DFT results

Crystal	Symmetry	Functional	Result
InPd5	R32	PET-OMat-S (machine-learned potential)	conventional cell volume (hexagonal axes, 18 atoms) 289.8 Å³
CSi5	C222	GFN1-xTB (tight binding)	volume of the unit cell 429.1 Å³; number of formula units Z 4
Zn4CuBa5	P4/mmm	DFT (PBEsol)	conventional cell volume (10 atoms) 309.7 Å³
PtAgSb	F-43m	r2SCAN meta-GGA	cell volume (Z = 4) 251.8 Å³
calcite-type scandium borate	R-3c	r2SCAN meta-GGA	unit cell volume (hexagonal axes) 300.6 Å³; number of formula units Z 6
Sn2NbTe2S2Se2	Cm	rVV10	cell volume V (Z = 2) 504.1 Å³
Ni2VZrSi4	P4mm	r2SCAN meta-GGA	volume of the unit cell (Z = 1) 109.9 Å³
ZnCdSeTe	Pmm2	r²SCAN+D3(BJ)-ATM	cell volume 113.0 Å³; number of formula units Z 1
ordered In1.5Al0.5S3	R3	PET-OMat-S+D3(BJ) (machine-learned potential)	unit cell volume (hexagonal axes) 622.2 Å³; number of atoms in the cell 30
NaBiSn3P6O24	R3	r²SCAN+rVV10	unit-cell volume (hexagonal axes, 105 atoms) 1384 Å³
WHICl	P21/m	r²SCAN+U+rVV10	volume of the unit cell 200.5 Å³; number of formula units Z 2
Tl3AgPd4	P4/mmm	r2SCAN meta-GGA	cell volume 144.9 Å³; number of atoms in the cell 8; volume per atom 18.11 Å³
AlCu2	Fm-3m	HISS	unit cell volume 184.3 Å³; number of atoms in the cell 12
Na2InBiI6	R3	DFT (PBEsol)	unit cell volume (hexagonal axes) 1213 Å³; number of formula units Z 3
Zr5N6	R-3m	r2SCAN meta-GGA	conventional cell volume (hexagonal axes) 396.0 Å³; number of atoms in the cell 33
CuAgHf	P4/nmm	HSE06 hybrid DFT	volume of the conventional unit cell 101.7 Å³; number of atoms in the cell 6
ordered LiGaSe0.5Te1.5	C2	revPBE0+SOC	volume of the conventional unit cell (16 atoms) 462.2 Å³; volume per atom 28.89 Å³
Ca5TlGe2	I4/mcm	DFT (PBE)	cell volume V (Z = 4) 945.9 Å³; volume per atom 29.56 Å³
ordered MgSi0.75Ge0.25N2	P1	DFT (PBEsol)	unit cell volume 174.9 Å³; number of atoms in the cell 16
Zr2NbMo3	R-3m	r²SCAN+rVV10	cell volume V (hexagonal axes, Z = 3) 334.2 Å³
Ra4TeSe3	Pmmm	r²SCAN+rVV10	cell volume 330.4 Å³; number of formula units Z 1
Pb4ZnSe5	R-3m	r2SCAN meta-GGA	volume of the conventional unit cell (hexagonal axes, 30 atoms) 813.9 Å³
UIn2Br6	P21/c	r²SCAN+U	volume of the conventional unit cell (Z = 2) 671.4 Å³
Pb2Pd2LaCa	P-3m1	r2SCAN meta-GGA	unit cell volume 146.0 Å³; number of atoms in the cell 6; volume per atom 24.33 Å³